Simulation summary

Q: What does DFT-HSE06 give for AsTe₂ in C2/m, no. 12?
A: The heat of formation is 0.07 eV per atom.

Q: What does optPBE-vdW give for an intermetallic Nb₈Mn(100) slab in I4/mmm, no. 139 (14.5 Å film)?
A: The density of electronic states g(E) within roughly 0.2 eV on either side of the Fermi level is 1.074 states/eV per atom.

Q: What does DFT-PBEsol give for BaRh2As in R-3m?
A: The c13 is 39.32 GPa, the c33 is 103.2 GPa, the c44 is 8.65 GPa, the intraband plasma frequency ωp (isotropic average) is 3.742 eV, the basal-plane Drude plasma energy ħω_p is 4.269 eV and the ħω_p,c is 2.357 eV.

Q: What does optB88-vdW give for α-SnO (-3% uniaxial strain along [110]) (remark: without LO-TO splitting)?
A: The ω_max(Γ) is 477 cm^-1.

Task: estimate the DFT-r2SCAN result for rubidium copper oxide (RbCuO) in I4/mmm, no. 139.
Answer: absolute value of the nuclear quadrupole coupling constant of copper 49.1 MHz, highest NQR transition frequency for Cu 24.6 MHz, O-site Vzz -5.83 ×10²¹ V/m², ηQ(O) 0.14, absolute value of the nuclear quadrupole coupling constant of oxygen 3.61 MHz and highest NQR transition frequency for O 1.08 MHz

Task: estimate the DFT-r2SCAN result for cubic perovskite RbMgF3 in Pm-3m.
Answer: root mean square displacement (RMSD) of fluorine atoms along a single axis at 0 K 6.2 pm, root mean square displacement (RMSD) of fluorine atoms along a single axis at 300 K 9.5 pm, root mean square displacement (RMSD) of magnesium atoms along a single axis at 0 K 5.0 pm, root mean square displacement (RMSD) of magnesium atoms along a single axis at 300 K 7.6 pm, root mean square displacement (RMSD) of rubidium atoms along a single axis at 0 K 4.4 pm and root mean square displacement (RMSD) of rubidium atoms along a single axis at 300 K 9.3 pm

Task: estimate the r²SCAN with HSE06 band edges result for a titanium antisite on the bismuth site (Ti_Bi) in bismuth titanium oxide (Bi₄Ti₃O₁₂) in Pc, no. 7 (site 2a at 0.45 0.25 0.74, in the growth that favours it most).
Answer: defect formation energy ΔHD,q (q = 0, EF = EV) 2.12 eV

Q: What does r²SCAN+U give for SrFePoO₆ in C2, no. 5?
A: The 300 K effective density of valence-band states NV is 4.7e+20 cm^-3, the E(VB) − E(VB−1) in the spin channel of the valence-band maximum is 0.79 eV and the separation of the valence-band edges of the two spin channels is 0.72 eV.

Task: estimate the DFT-r2SCAN result for SrGe₂O₅ in P1̄, no. 2.
Answer: averaged Sr self-IFC 154 N/m, averaged Ge self-IFC 476 N/m and averaged O self-IFC 252 N/m

Q: What does DFT-r2SCAN give for Rh₅Cd₂SiB₂ in Pmm2, no. 25 (no spin)?
A: The heat of formation is -0.45 eV per atom.

Q: What does DFT-r2SCAN give for intermetallic HfRhPt in P6₃/mmc, no. 194?
A: The reflectance (λ = 450 nm) is 55 %, the reflectance (λ = 550 nm) is 53 %, the reflectance (λ = 633 nm) is 52 % and the reflectance (λ = 650 nm) is 51 %.

Q: What does DFT-r2SCAN give for lanthanum iridium germanide (LaIr₂Ge₂) in P4/nmm, no. 129?
A: The N(EF) is 0.52 per eV per atom.